Within PBEsol, ReScSr₂O₆ (Fm-3m) is found to have a unit-cell volume of 506.6 Å³ and a number of formula units Z of 4.
Within r2SCAN, VTiN₂ (I4₁/amd) is found to have a unit-cell volume of 148.6 Å³ and a number of formula units Z of 4.